Calculated properties

K2WBr4Cl2 [C2/m] / r²SCAN+U+rVV10 / field gradient Vzz (Br) 25.7 ×10²¹ V/m² / field gradient's asymmetry (Br) 0.08 / quadrupole coupling size (Br) 191 MHz / highest NQR line (Br) 95.8 MHz / field gradient Vzz (Cl) 10.9 ×10²¹ V/m² / field gradient's asymmetry (Cl) 0.51
Zr<sub>2</sub>FeSrN<sub>4</sub> [No. 63] / DFT-r2SCAN / field gradient Vzz (Sr) -4.80 ×10²¹ V/m² / field gradient's asymmetry (Sr) 0.08 / quadrupole coupling size (Sr) 35.4 MHz / highest NQR line (Sr) 5.90 MHz / field gradient Vzz (Fe) 4.40 ×10²¹ V/m² / field gradient's asymmetry (Fe) 0.54
C10H14Cu2I2N4Se2 [P21/c], I vacancy, in equilibrium with the phases into which the crystal would decompose / r²SCAN+rVV10 with HSE06 band edges / formation energy with Fermi level in mid gap 1.81 eV
BN [F-43m], Be on B's site next to Si on B's site / DFT-r2SCAN / binding energy (positive if they attract) (Be_B(-1) + Si_B(+1) → Be_B–Si_B(0)) 0.85 eV